According to hybrid DFT (HSE06), monoclinic Ag₃MnBr₇ (Cm) has a calculated band gap in one spin channel of 3.74 eV.